Computed values

Rb2CaCdP2 (space group Ibam, #72) | r2SCAN+rVV10 shifted to the HSE06 gap | calculated onset–gap separation (E_onset − E_gap) 0.34 eV | direct absorption onset at α = 10 μm⁻¹ 2.69 eV | α at 589 nm (direct transitions only) 1.0 per μm | ideal PCE at 0.5 μm absorber thickness (direct transitions only) 16.7 %